crystal & symmetry & system & method & density-of-states mass of the electrons in HSE06 [mₑ] \\
\hline
Ga(OH)2F & P-1 & carriers: electrons & HSE06 with spin-orbit coupling where it matters, at 300 K & 0.42 \\